[r2SCAN+U] CuP4O11 (No. 2): energy above the convex hull = 0.0 meV atom⁻¹, density = 3.05 g/cc